{"compound": "BiMgSiBO6", "space_group": "P21/c", "method": "MPB, on r2SCAN with the gap of HSE06", "minimum wavelength for anomalous GVD in a waveguide [nm]": 618}